DFT results

SevenNet-l3i5 (machine-learned potential) predicts that monoclinic ordered Hf0.5Ti0.5VO4 (Cm) has a volume of the conventional unit cell of 295.5 Å³ and a number of atoms in the cell of 24. HSE06 predicts that SrMgCu2 (R-3m) has a unit-cell volume (hexagonal axes) of 285.6 Å³ and a number of formula units Z of 3. BEEF-vdW predicts that Sc2Ni3Ge2 (Cm) has a unit cell volume (Z = 2) of 213.2 Å³. r2SCAN predicts that tetragonal Ag2CuSc2 (I4/mmm) has a unit-cell volume (Z = 2) of 180.1 Å³. r²SCAN+rVV10 gives rock-salt MgS (Fm-3m) a conventional cell volume of 139.0 Å³ and a number of formula units Z of 4. PET-OMat-S (machine-learned potential) predicts that trigonal HgPbS2 (P3m1) has a cell volume of 110.7 Å³ and a number of formula units Z of 1. PBE predicts that hexagonal S2ScTa (P-6m2) has a unit cell volume (Z = 1) of 80.29 Å³. r2SCAN gives cubic HgRb2Se (Fm-3m) a volume of the conventional unit cell (Z = 4) of 565.3 Å³ and a volume per atom of 35.33 Å³.